Simulation summary

Rb2InAuH6 in I4/mmm was studied in GGA-PBEsol, where its K0 equals 24 GPa.